r2SCAN run on hexagonal perovskite barium vanadium sulfide finished: density ρ = 4.21 g/cm3 [experimental value: density = 4.28 g/cm³ (hexagonal, X-ray diffraction)]
PBEsol run on SrCuPb (P63/mmc, #194) finished: density ρ = 7.564 g/cm3, mean nearest-neighbour (NN) spacing = 2.927 Å, lattice parameter a = 4.652 Å, cell length c = 8.396 Å, mean Pb-site bond distance (CN = 3) = 2.686 Å
r2SCAN run on calcium thiosilicate (P21, #4) finished: density ρ = 2.50 g/cm3, ΔE vs. competing phases = 39 meV per atom, cohesion energy = 4.68 eV per atom
r2SCAN run on Al7NP6 (R3m, #160) finished: density ρ = 2.431 g/cm3, mean nearest-neighbour (NN) spacing = 2.261 Å, lattice parameter a = 3.769 Å, cell length c = 64.77 Å, first-shell ⟨d⟩ at the Al site = 2.308 Å
r²SCAN+D4 run on α-tetraphosphorus tetrasulfide finished: density ρ = 2.24 g/cm3, ΔE vs. competing phases = 26 meV per atom [experimental value: density = 2.22 g/cm³ (α)]
r2SCAN run on TiNb2Se (P4/nmm, #129) finished: density ρ = 6.87 g/cm3, ΔE vs. competing phases = 16 meV per atom, cohesion energy = 5.66 eV per atom, density of states at the Fermi energy = 0.73 per eV per atom
r²SCAN+rVV10 run on a-Ge28.8Al5.5O65.8 (remark: a learned potential made the glass) finished: density ρ = 3.64 g/cm3
r2SCAN run on LaZrNi2Ge2 (P-3m1, #164) finished: density ρ = 7.418 g/cm3, mean nearest-neighbour (NN) spacing = 2.610 Å, lattice parameter a = 4.188 Å, cell length c = 7.260 Å, mean Zr-site bond distance (CN = 12) = 2.798 Å
r2SCAN run on LaPt6B2 (P6/mmm, #191) finished: density ρ = 14.55 g/cm3, ΔE vs. competing phases = -74 meV per atom, cohesion energy = 6.34 eV per atom, density of states at the Fermi energy = 0.30 per eV per atom
r²SCAN+U run on AlRuVO5 (P21/c, #14) finished: density ρ = 5.64 g/cm3, ΔE vs. competing phases = 31 meV per atom, density of states at the Fermi energy = 0.08 per eV per atom
r²SCAN+U run on MnTiTaO6 (P42nm, #102) finished: density ρ = 6.41 g/cm3
r²SCAN+rVV10 run on Ge3W4S11 (P-3) finished: density ρ = 6.10 g/cm3, ΔE vs. competing phases = 20 meV per atom, cohesion energy = 5.11 eV per atom
r²SCAN+rVV10 run on Cd2ZnTe3 (Cc) finished: density ρ = 5.77 g/cm3, ΔE vs. competing phases = 4 meV per atom, cohesion energy = 2.49 eV per atom
r2SCAN run on Ba3AlN3 (P63/m, #176) finished: density ρ = 4.92 g/cm3, ΔE vs. competing phases = 79 meV per atom, cohesion energy = 4.31 eV per atom
r2SCAN run on ScTi3N4 (R-3m) finished: density ρ = 5.14 g/cm3, ΔE vs. competing phases = 3 meV per atom, cohesion energy = 6.66 eV per atom, density of states at the Fermi energy = 0.34 per eV per atom
r2SCAN run on Pr8Ru3Ir2 (C2/m, #12) finished: density ρ = 7.94 g/cm3, ΔE vs. competing phases = 87 meV per atom, density of states at the Fermi energy = 0.30 per eV per atom